Calculated properties

Q: What does r2SCAN give for FeAl2B2 in P4/mbm?
A: The volume is 10 Å³/atom.

Task: estimate the PBEsol result for Hf4O in Pm-3m.
Answer: volume 18 Å³/atom

Q: What does r2SCAN give for Mg3Cu4Ge2 in P-62m?
A: The volume is 15 Å³/atom.

Q: What does r2SCAN give for NbAgCu4 in F-43m?
A: The volume is 13 Å³/atom.